Simulation summary

| Formula | Symmetry | System | Functional | Remark | Result |
|---|---|---|---|---|---|
| cobalt disilicide (110) on TaRuSb(110) | - | - | r²SCAN+rVV10 | this method failed a lab check: work of separation | ideal work of separation 3.31 J m-2 |
| CuDy₂Ni₂ | Immm | - | DFT (r2SCAN) | 4f moments left out | total magnetic moment per atom 0.00 μ_B/atom |
| Ba2DySbO6 | Fm-3m | - | DFT (r2SCAN) | - | Fröhlich α (electrons) 2.11; electron polaron stabilization energy 119 meV; electron polaron effective mass 0.60 m0; Fröhlich α (holes) 4.80; binding energy E_pol of a hole polaron 283 meV; polaron effective mass mp* (holes) 8.5 m0 |
| I₄LaSr | C2/c | (1 1 1̄)-oriented surface, top layer I, then I | r²SCAN+rVV10 | - | surface formation energy 0.35 J m-2 |
| Cu₂KO₄Y | P4/mmm | absolute temperature 600 K | DFT (r2SCAN) | - | cubic anharmonic force as a percentage of the harmonic force at classical thermal displacements 27; four-phonon share of heat-carrying phonon scattering in per cent 14; percentage of lattice thermal conductivity from wave-like tunnelling 9 |
| Cl₈Cu₂KTe | P1̄ | - | r²SCAN+rVV10 shifted to the HSE06 gap | - | n(589 nm) at 17° from the b axis 1.90; index of refraction at 589 nm for light polarized 34° from the c-axis 2.03; refractive index n at 10° from [100] (λ = 589 nm) 2.18 |
| CuMn₂Si | P4/mmm | - | DFT-PBEsol | - | νH 0.279; aggregate compressional wave velocity VP 6.590 km/s; polycrystalline shear wave velocity 3.646 km/s; Debye temperature ΘD from the average sound velocity 535.0 K |
| F₆K₂NpRb | P2₁/c | - | DFT (r2SCAN) | - | magnetization 0.22 T |
| In₂Mg₆Rh | P6̄2m | - | DFT (r2SCAN) | - | C_abs/V of a small sphere in water (400–700 nm) 12 μm²/μm³; C_abs/V of a small sphere in water (700–1350 nm) 3.3 μm²/μm³ |
| Ba₂MgN₄W | Pmmn | - | DFT (r2SCAN) | elastically unstable | second-order elastic constant C11 189 GPa; second-order elastic constant C12 36.3 GPa; second-order elastic constant C13 50.7 GPa; second-order elastic constant C22 141 GPa; second-order elastic constant C23 61.4 GPa; second-order elastic constant C33 170 GPa |
| AgCaLa | I4mm | fixed CaLaZn cell | hybrid DFT (HSE06) | - | electronic DOS in a window of about ±0.2 eV centered on the Fermi energy 0.920 states/eV per atom; mean Fermi velocity ⟨vF⟩ 4.016 10⁵ m/s |
| erbium pyrogermanate (Er₂Ge₂O₇) | - | substitutional magnesium impurity at the erbium site | DD-RSH-CAM | 4f levels left out | E(0/+) - E_VBM 2.22 eV; E_CBM - E(0/+) 5.33 eV; E(-/0) - E_VBM 2.68 eV; E_CBM - E(-/0) 4.87 eV |